According to r2SCAN, GdHg3 [P63/mmc, no. 194] has a maximum atomic magnetic moment μ_max of 7.20 Bohr magnetons, a μ_0M_s of 0.00 T, an absolute value of the spin polarization at EF of 0.00 % and a lowest energy among non-FM spin configurations, referenced to FM of -13 meV per magnetic atom.
According to r2SCAN+rVV10, cubic CrN(100) with a tetragonal InGaAs2(001) [zincblende (100)] overlayer has a d_min (film–substrate) of 1.98 Å.
At the HSE06+BSE level, NaGaCl3Br [Cm, no. 8] (ordered Cm structure with 44% unlike-atom pairs) shows a binding energy of the first direct exciton of 1.624 eV, a lowest bright exciton energy of 4.175 eV and an index of refraction at 589 nm (excitons included) of 1.833.
At the optB86b-vdW level, NbMo5N3 [P3m1] shows a computed bandgap energy of 0.0 eV.
According to r2SCAN, Ba3TiO5 [Amm2, no. 38] has a G of 46 GPa and a Young's modulus (Y) of 119 GPa.
At the r2SCAN level, LiTlOs2O8 [C2/m, no. 12] shows a closest Os–O contact distance of 1.73 Å, a closest Li–O contact distance of 2.04 Å and a closest Tl–O contact distance of 2.81 Å.
According to HSE06, the (0 1 0) face of olivine-type Na2ZnCl4 (terminated by a half layer of Na, with Cl beneath, from the bulk band edges) has a CBM depth below vacuum of 2.0 eV.
According to r2SCAN, Co2Ir3Pt2 [Cmmm] has a density of states at the Fermi level with spin-orbit coupling of 0.91 per eV per atom and a binding energy per atom relative to free atoms (SOC included) of 5.53 eV/atom.
According to PBEsol, MgNa2SnSSe3 [Cm, no. 8] has a Voigt–Reuss–Hill shear modulus of 5.61 GPa, a Young's modulus (Voigt–Reuss–Hill average) of 15.88 GPa, an isotropic Poisson ratio (VRH) of 0.414, an aggregate compressional wave velocity VP of 3.397 km s⁻¹ and a transverse sound velocity vt of the polycrystalline aggregate of 1.300 km s⁻¹.
At the r2SCAN level, YGe2 [Cmcm, no. 63] shows an enthalpy of formation of -0.7 eV/atom.
At the r2SCAN level, Bi2ZnB2O7 [Pba2, no. 32] shows a bulk modulus K of 103 GPa.
At the r2SCAN with HSE06 band edges level, O on N's site in Sr2VN3 [C2/c] (site 8f at 0.22 0.34 0.37, in the growth that favours it most) (remark: further charges may be stable) shows a formation energy E_f of the defect with charge +1 for a Fermi level at the top of the valence band of -1.61 eV.
According to r2SCAN, CdAsP [P3m1, no. 156] has a volume of 20 Å³/atom.
According to r2SCAN, SrHg2 [P6/mmm, no. 191] (remark: metallic, and in good metals electrons carry most of the heat) has a K/G of 2.38, a longitudinal speed of sound of 2.47 km s⁻¹, a transverse elastic wave velocity vt of 1.28 km s⁻¹, an average speed of sound of 1.43 km s⁻¹, a Debye temperature θD of 139 K and an amorphous limit of the lattice thermal conductivity of 0.30 W/(m·K).
At the r2SCAN+U level, Ag2NiF4 [Pbam, no. 55] shows a magnetic moment of 0.0 μ_B/atom.
According to PET-MAD-S 1.6+D3(BJ) (machine-learned potential), the (11-20) face of Mg2HgZnS4 [P3m1, no. 156] (thickness t = 8.0 Å) has a surface formation energy of 0.6 J/m2.
At the r2SCAN with spin–orbit coupling level, C15H11BF2N2 [C2/c, no. 15] shows a spin splitting of the valence band of 0.00 meV, a valence-band spin-splitting coefficient α of 0.00 eV Å, a CB spin splitting of 0.00 meV and a spin-splitting strength α in the conduction band of 0.00 eV Å.
According to r2SCAN with HSE06 band edges, Li on Sr's site in SrMgGe [Pnma] (in the growth that favours it most) has a formation energy E_f of the defect with charge 0 for a Fermi level at the top of the valence band of 0.53 eV and a formation energy E_f of the defect with charge -1 for a Fermi level at the top of the valence band of 0.54 eV.
At the r2SCAN+rVV10 level, trigonal SrMg2Sb2(0001) with a rhombohedral GeSb2Te4(0001) overlayer shows an ideal work of separation of 0.41 J/m2 and a d_min (film–substrate) of 3.04 Å.
According to r2SCAN, CsTe2O6 [R-3m, no. 166] has a maximum phonon frequency of 751 1/cm, a zone-center wavenumber νLO of the highest longitudinal mode of 736 1/cm, a phonon band centre of 325 1/cm, a Debye temp. (from avg. phonon frequency) of 623 K, a max. phononic bandgap width of 9 1/cm and a phonon zero-point energy EZP of 60.4 meV per atom.
At the r2SCAN+U level, KTi3F9 [C2, no. 5] shows an enthalpy of formation of -3.5 eV/atom.
At the PBEsol level, BiMnO3 [C2/c] (spins alternating (100) planes) shows a magnetic moment of 0.2 μ_B/atom. When BiMnO3 (monoclinic perovskite, C2/c) is measured, the saturation moment per atom is 0.72 μB.
According to MACE-MPA-0 (machine-learned potential), As-site Sb (site 3 of 3) in ScAs3S6 [P21/m, no. 11] (1 out of 12) (remark: doubtful: it includes the strain energy of another functional's geometry) has a substitutional energy of -0.2 eV.
According to r2SCAN+rVV10 with HSE06 band edges, Sb on Te's site in rhombohedral Sb2Te3 [R-3m] (site 6c at 0 0 0.21, in the growth that favours it most) has a formation energy E_f of the defect with charge 0 for a Fermi level at the top of the valence band of 0.22 eV and a formation energy E_f of the defect with charge -1 for a Fermi level at the top of the valence band of 0.22 eV.